When post-perovskite MgGeO3(001) (outermost layer half a layer of MgO, subsurface O) is calculated with r²SCAN, the surface energy is 1.32 J/m².

When a niobium substitutional on zirconium (NbZr) in zircon (ZrSiO4) is calculated with r2SCAN with HSE06 band edges, the emission width at 300 K (hole capture at charge 0) is 0.65 eV.

We ran r2SCAN+rVV10 on Cu3InTiTe4 (P2_1/m) and found that its distance to the next valence band is 0.05 eV.

When Ho3Ir3Ga8 (Immm) is calculated with r²SCAN, the elastic constant (C11) is 201 GPa, the elastic constant (C12) is 74.1 GPa, the elastic constant (C13) is 75.0 GPa, the elastic constant (C22) is 167 GPa, the elastic constant (C23) is 79.4 GPa and the elastic constant (C33) is 192 GPa.

We ran r2SCAN+rVV10 on a-Zn0.36Sn0.31In0.2W0.13O1.67 (remark: a learned potential made the glass; this method failed its lab check; its conductivities tend to be low) and found that its Allen-Feldman thermal conductivity (100 K) is 0.410 W/(m K), its Allen-Feldman thermal conductivity (150 K) is 0.536 W/(m K), its Allen-Feldman thermal conductivity (200 K) is 0.622 W/(m K), its Allen-Feldman thermal conductivity (250 K) is 0.682 W/(m K), its Allen-Feldman thermal conductivity (400 K) is 0.775 W/(m K) and its Allen-Feldman thermal conductivity (500 K) is 0.803 W/(m K).

We ran r²SCAN on PdSe (P6_3/mmc) and found that its plasma frequency is 4.85 eV, its rms Fermi velocity is 5.72 ×10⁵ m/s, its resistivity times mean free path is 13.5 ×10⁻¹⁶ Ω m², its lowest plasma frequency is 4.18 eV, its highest plasma frequency is 5.95 eV and its resistivity times mean free path along best axis is 8.88 ×10⁻¹⁶ Ω m².

We ran HSE06 + spin-orbit coupling on electrons in the conduction band of Sr2La2O5 (Cmce) and found that its highest power factor over relaxation time (300 K) is 6.1 ×10¹⁰ W/(m K² s), its highest power factor over relaxation time (600 K) is 15 ×10¹⁰ W/(m K² s) and its highest power factor over relaxation time (900 K) is 23 ×10¹⁰ W/(m K² s).

We ran GGA-PBEsol on CsAg2TlSe2 (P-3m1) (remark: without LO-TO splitting) and found that its highest zone-center phonon is 155 cm⁻¹.